Simulation summary

PET-OMAD-S (machine-learned potential) gives LuCu2Tl in Fm-3m a unit-cell volume of 277.3 Å³ and a number of atoms in the cell of 16.